compound; symmetry; theory; color coordinate L*; a*; colour coordinate b*; C*
cubic LaCu; Pm-3m, cubic; r2SCAN; 77; -2; -1; 3
rhombohedral Ca₃Cu₇Al₂; R-3m, rhombohedral; r2SCAN; 85; -1; 8; 8